Computed values

According to r²SCAN+rVV10, the (1 1 -1) facet of erbium lutetium chloride (ErLuCl6) [C2/c] has a CO adsorption energy E_ads from the exchange-correlation functional used in this trial of -0.69 eV.